Calculated properties

Task: estimate the r2SCAN result for AgGaGeSe4 (I-4) (+1.2% uniaxial strain along [100]).
Answer: lowest ω_opt(Γ) (< 0 if imaginary) 47.44 cm^-1, relative permittivity εr (electronic contribution, averaged over directions) 7.502 and orientationally averaged refractive index in the long-wavelength limit 2.739

Task: estimate the PET-MAD-S 1.6 (machine-learned potential) result for Ba2Al2O5 (#123) (at 20 GPa).
Answer: stiffness matrix element C44 117.5 GPa, ν (Hill average) 0.292, aggregate compressional wave velocity VP 7.467 km/s, polycrystalline transverse sound velocity 4.049 km/s and Debye temperature ΘD from the average sound velocity 590.2 K